DFT results

Calculations on Ag2Sb3S6 (space group C2/m, monoclinic) with DFT (r2SCAN) yield an absorption cross section per unit volume of a small sphere in water from 400 to 700 nm of 6.7 μm²/μm³ and an absorption cross section per unit volume of a small sphere in water from 700 to 1350 nm of 3.0 μm²/μm³.
Calculations on CuGa3Sb2Te2 (space group P-4m2) with DFT (r2SCAN) yield a minimum optical phonon frequency ω_min at the Γ point (imaginary modes negative) of 48.62 cm⁻¹, an orientation-averaged phonon thermal conductivity at 300 K of 15.74 W/(m·K), a 300 K lattice thermal conductivity (LTC) transverse to the c axis of 16.87 W/(m·K) and a direction-averaged lattice contribution to the thermal conductivity at 300 K with every element isotopically pure of 16.12 W/(m·K).
With DFT (r2SCAN), we obtain for Li3Y2PuS6 (space group C2/m, monoclinic) an electron effective mass for density of states calculations of 11 mₑ, a CB effective density of states at 300 K of 9.8e+20 cm^-3, a ΔE to next CB (same spin) of 0.00 eV, an energy offset to the CBM of the other spin channel of 0.41 eV, a valence-band hole effective mass of 44 mₑ and a hole density-of-states effective mass of 12 mₑ.
With DFT (PBEsol), we obtain for TaW2Ti2 (space group I4/mmm, tetragonal) an electronic density of states near the Fermi level (within about 0.2 eV) of 1.309 states/eV per atom, a G_H of 49.29 GPa, a VRH Young's modulus of 135.9 GPa, a second-order elastic constant C11 of 269.3 GPa, a second-order elastic constant C12 of 173.1 GPa and a second-order elastic constant C13 of 140.2 GPa.
Calculations on SrWN3 (space group P1, triclinic) with DFT (r2SCAN) yield a CBM effective mass of 1.40 mₑ.
With DFT (r2SCAN), we obtain for Ca5Pt2Ag (space group I4/mcm) a Ca 3d contribution to N(E_F) in states per eV per Ca atom of 0.46, a Pt 5d contribution to N(E_F) in states per eV per Pt atom of 0.12 and an Ag 4d contribution to N(E_F) in states per eV per Ag atom of 0.026.
Calculations on Na2SnMoN4 (space group I-4) with DFT (r2SCAN) yield a K_0 of 73 GPa.
Calculations on ZrTaSTe3 (space group P3m1, trigonal) (-3% equibiaxial strain in (0001)) with rVV10 yield an electronic density of states near the Fermi level (within about 0.2 eV) of 0.671 states/eV per atom and an average in-plane stress (tensile positive) of -2.811 GPa.